With r²SCAN, we obtain for AuPdLaCa (#38) (on the lattice of CaLaPdCu) an electron-phonon mass enhancement parameter λ of 0.356 and a 300 K electron mean free path of 6.656 nm.
With r²SCAN, we obtain for Cr3Si-type NiV3 an electron-phonon mass enhancement parameter λ of 0.865 and a 300 K electron mean free path of 1.772 nm.
Calculations on GaSc3N (#221) with r²SCAN yield an electron-phonon mass enhancement parameter λ of 0.190 and a 300 K electron mean free path of 9.145 nm.
With r²SCAN, we obtain for Ti4C3 (#12) (on the lattice of V4C3) an electron-phonon mass enhancement parameter λ of 0.258 and a 300 K electron mean free path of 12.75 nm.
Calculations on PtGe2 (Fm-3m) with GGA-PBEsol (remark: doubtful: two programs disagree under PBEsol) yield an electron-phonon mass enhancement parameter λ of 0.705.
Calculations on Sc2IrZn (Fm-3m) with GGA-PBEsol yield an electron-phonon mass enhancement parameter λ of 0.343 and a 300 K electron mean free path of 6.580 nm.
With GGA-PBEsol, we obtain for Ba3Si5 (#189) (remark: doubtful: two programs disagree under PBEsol) an electron-phonon mass enhancement parameter λ of 0.558.